Computed values

| Compound | Symmetry | Method | Surface energy [J/m²] | Work function Φ [eV] |
|---|---|---|---|---|
| YFeSi | P4/nmm | r2SCAN+rVV10, for its lowest face | 0.99 | 2.95 |